First-principles data

formula & space group & experiment & functional & remark & result \\
\hline
Bi3GaSe6 & C2/m & - & r²SCAN+rVV10 & - & theoretical density 6.88 g cm⁻³; E_hull (compound itself excluded from the hull) 22 meV atom⁻¹; crystal binding energy relative to isolated atoms 3.17 eV atom⁻¹ \\
In3WO6 & P-1 & - & HSE & - & theoretical density 8.36 g cm⁻³; E_hull (compound itself excluded from the hull) 216 meV atom⁻¹ \\
HoAuSeS & P3m1 & - & r²SCAN+rVV10 & - & theoretical density 8.25 g cm⁻³; E_hull (compound itself excluded from the hull) 198 meV atom⁻¹ \\
NaMgF3 (sodium magnesium fluoride) & Pm-3m & NaMgF3 (orthorhombic perovskite (neighborite), Pnma): density = 3.06 g/cm³ & r²SCAN+rVV10 & - & theoretical density 2.98 g cm⁻³; E_hull (compound itself excluded from the hull) 55 meV atom⁻¹; crystal binding energy relative to isolated atoms 4.62 eV atom⁻¹ \\
CuAl24B7N32 & P1 & - & r²SCAN & - & theoretical density 3.30 g cm⁻³; E_hull (compound itself excluded from the hull) 237 meV atom⁻¹; crystal binding energy relative to isolated atoms 5.77 eV atom⁻¹ \\
Sb4B19O2N17Br5F & P1 & - & r²SCAN+rVV10 & - & theoretical density 3.39 g cm⁻³; E_hull (compound itself excluded from the hull) 25 meV atom⁻¹; crystal binding energy relative to isolated atoms 6.05 eV atom⁻¹ \\
FeNiSb & P-62m & - & GGA-PBEsol & not the ground state & theoretical density 9.001 g cm⁻³; mean NN distance 2.504 Å; unit-cell parameter a 6.223 Å; lattice parameter c 3.900 Å; avg. NN distance at the Sb site (9 neighbors) 2.574 Å \\
BeSnSb2 & I-42d & - & vdW-DF-cx & - & theoretical density 5.54 g cm⁻³; DOS(EF) 0.01 per eV per atom \\
Ti2HfRh3 & P4/mmm & - & r²SCAN & - & theoretical density 10.39 g cm⁻³; mean NN distance 2.671 Å; unit-cell parameter a 3.030 Å; lattice parameter c 10.14 Å; avg. NN distance at the Hf site (12 neighbors) 2.950 Å \\
Sr8Co3MnGa4As4O12 & P-42m & - & r²SCAN & - & theoretical density 5.81 g cm⁻³; E_hull (compound itself excluded from the hull) 25 meV atom⁻¹; crystal binding energy relative to isolated atoms 4.84 eV atom⁻¹; DOS(EF) 0.16 per eV per atom \\
Au3Sn2Ge3As6 & I-43m & - & r²SCAN & - & theoretical density 7.85 g cm⁻³; crystal binding energy relative to isolated atoms 3.32 eV atom⁻¹ \\
SO3 (sulfur trioxide) & P2_1/c & density = 2.42 g/cm³ (asbestos-like form); SO3 (phase not stated): cohesive energy = 1480.8 kJ/mol (enthalpy of atomisation at 298 K) & r²SCAN+rVV10 & - & theoretical density 2.62 g cm⁻³; E_hull (compound itself excluded from the hull) -205 meV atom⁻¹; crystal binding energy relative to isolated atoms 4.07 eV atom⁻¹ \\